r2SCAN+SOC gives BaNiSnGe$_2$ in I4mm a volume per atom of 22.1 Å³ per atom. r²SCAN gives Zr$_4$AuGaN$_2$ in P-6m2 an ε$_2$ at 0.5 eV excluding the intraband (Drude) term of 36, an ε$_2$ at 0.75 eV excluding the intraband (Drude) term of 36, an ε$_2$ at 1 eV excluding the intraband (Drude) term of 41, an ε$_2$ at 1.25 eV excluding the intraband (Drude) term of 38, an ε$_2$ at 1.5 eV excluding the intraband (Drude) term of 27 and an ε$_2$ at 2 eV excluding the intraband (Drude) term of 19. r²SCAN predicts that CaRuN$_3$ in P2/m has a nearest-neighbour N–N distance of 1.20 Å, a shortest Ru–N bond length of 1.84 Å and a shortest Ca–N bond length of 2.48 Å. LAK predicts that Nb$_3$CrC$_4$ in Pm-3m (under biaxial strain of +2% in the (001) plane) has an electronic DOS in a window of about ±0.2 eV centered on the Fermi energy of 0.294 states/eV per atom, a spin polarisation near the Fermi level of -1.89 % and a largest single-site spin moment (m$_{max}$) of 2.588 μB. rVV10 predicts that MgRhNiIn in F-43m has a min. optical phonon freq. at Γ (imag. as negative) of 137.8 cm-1. r²SCAN predicts that ZrTi$_3$S$_8$ in R-3m has an E$_f$ of -1.58 eV per atom. r²SCAN gives a neutral aluminum-on-titanium antisite defect (Al$_{\mathrm{Ti}}$) (next to 1 Ag, 5 Al, 6 Cu and 4 Ti) in Ti$_4$AgCu$_3$Al$_4$ in Amm2 (36 atoms per supercell, pure elements as reference) an E$_{form}$ of 0.75 eV. r²SCAN predicts that Mg3HfNi8 in R3m has an E$_f$ of -0.27 eV per atom.